Calculated properties

Formula  Space group  Method  Remark  Result
Pb3(AsO4)2 (lead(II) arsenate)  Cm, #8  PBE  -  magnetic moment per formula unit 0.00 μB
CuCdAuSiTe4  P222  HSE06+D3  -  total magnetic moment 0.00 μB per formula unit
Sr2NdSbO6  P21/c  r2SCAN  4f moments left out  net moment per formula unit 0.00 μB
TaCuAg2Se4  P-42m, #111  r2SCAN+rVV10  -  magnetic moment 0.00 μB/formula unit